Computed values

compound  space group  functional  result
HfSi2Zr3  #42  r²SCAN  (ρλ)_max (worst transport axis) 30.0 ×10⁻¹⁶ Ω m²
La2Co9Al  Cmmm  r²SCAN  (ρλ)_max (worst transport axis) 18.1 ×10⁻¹⁶ Ω m²; spin polarization of the current 47 %